First-principles data

Calculations on monoclinic tungsten molybdenum sulfide (WMoS4) [No. 6] with PBE+D3(BJ) yield a cell volume V of 103.8 Å³ and a number of atoms in the cell of 6.
Calculations on triclinic magnesium cadmium mercury telluride (Mg4CdHgTe6) [No. 1] with DFT-PBEsol yield a cell volume V of 404.6 Å³ and a number of formula units Z of 1.
With HSEsol, we obtain for orthorhombic thallium copper magnesium chloride (Tl23CuMg4Cl32) [No. 65] a cell volume V of 3905 Å³ and a number of formula units Z of 2.
Calculations on Ta6AlSiC4 [P-6m2] with DFT-PBE yield a cell volume V (12 atoms) of 158.1 Å³ and a volume per atom of 13.18 Å³.
Calculations on InAl3P3Bi [P3m1] with HSEsol yield a cell volume V (8 atoms) of 190.7 Å³.
With DFT-r2SCAN, we obtain for Y4Al2O [I4/mmm] a cell volume V (Z = 2) of 337.5 Å³.
Calculations on monoclinic thallium chromium chloride (TlCrCl3) [No. 9] with r²SCAN+U yield a cell volume V (Z = 8) of 1027 Å³.
With DFT-PBEsol, we obtain for rhombohedral Li2TaSbO6 [No. 146] a cell volume V (hexagonal axes, Z = 3) of 317.6 Å³.
With r²SCAN+rVV10, we obtain for tetragonal intermetallic Zr5Pt4Au [No. 123] a cell volume V (Z = 1) of 180.9 Å³ and a volume per atom of 18.09 Å³.
With DFT-r2SCAN, we obtain for tetragonal CeS2 (cerium disulfide) [No. 129] a cell volume V (Z = 2) of 127.9 Å³ and a volume per atom of 21.31 Å³.
Calculations on Np2OF8 [Immm] with r²SCAN+rVV10 yield a cell volume V (22 atoms) of 381.7 Å³.
With DFT-PBEsol, we obtain for orthorhombic gadolinium bismuth oxide (Gd2BiO2) [No. 69] a cell volume V of 404.3 Å³, a number of atoms in the cell of 20 and a volume per atom of 20.21 Å³.
Calculations on monoclinic KSbCl4 [No. 12] with HSE06+D3(BJ) yield a cell volume V of 344.6 Å³ and a number of formula units Z of 2.
Calculations on trigonal Cd3PbS3Te [No. 156] with HISS yield a cell volume V (Z = 1) of 237.9 Å³.
With DFT-r2SCAN, we obtain for orthorhombic calcium copper zinc silicide (CaCu2ZnSi) [No. 44] a cell volume V of 167.7 Å³ and a number of atoms in the cell of 10.
Calculations on tetragonal CdGeN2 (cadmium germanium nitride) [No. 122] with HSEsol yield a cell volume V of 203.0 Å³ and a number of atoms in the cell of 16.